First-principles data

formula & symmetry & functional & unit cell volume [Å³] & number of formula units Z \\
\hline
monoclinic CK$_{3}$O$_{7}$PSn & P2$_{1}$/m, no. 11 & r2SCAN meta-GGA & 428.0 & 2 \\